According to r²SCAN+rVV10, CsY8Zr2Co2Ni6Bi8Te4 (No. 6) has a M_tot of 0.00 μB per formula unit.

At the PBEsol level, Mn2NiSn (No. 123) (remark: another spin order may be lower) shows a M_tot of 5.70 μB per formula unit.